Calculated properties

formula; symmetry; theory; field gradient Vzz (Sc) [×10²¹ V/m²]; field gradient's asymmetry (Sc); quadrupole coupling size (Sc) [MHz]; highest NQR line (Sc) [MHz]; field gradient Vzz (Pd) [×10²¹ V/m²]; field gradient's asymmetry (Pd)
Sc2PdGa; P4/mmm; r²SCAN; -1.31; 0.90; 6.98; 1.36; 2.59; 0.00